According to r2SCAN+rVV10, hexagonal Ge2Sb2Te5 (space group P-3m1) has a density of 6.27 g/cm³. As measured, it has a density of 6.441 g/cm³ (trigonal, X-ray density). At the r2SCAN meta-GGA level, monoclinic CuPd2F6 (space group P2_1/c) shows a density of 5.53 g/cm³, an energy above competing phases of 38 meV/atom and a cohesive energy of 3.44 eV/atom. According to r2SCAN+rVV10, amorphous Hf0.91Al0.09O1.96 (remark: a learned potential made the glass) has a density of 8.884 g/cm³, a Young's modulus of 141 GPa, a mean coordination of the cations of 6.13, a mean bond length of 2.079 Å and a formation energy of -3.68 eV/atom. According to r2SCAN+rVV10, rhombohedral ordered ZnSe0.8S0.2 (space group R3m) has a density of 5.13 g/cm³, an energy above competing phases of 8 meV/atom and a cohesive energy of 3.07 eV/atom.